MnCo [P4/mmm] was studied in MEAM (force field) (remark: not the ground state), where its unit-cell volume equals 22.86 Å³ and its number of atoms in the cell equals 2.

nine-layer rhombohedral BaRuO3 was studied in SevenNet-0 (machine-learned potential), where its unit-cell volume (hexagonal axes, Z = 9) equals 645.8 Å³.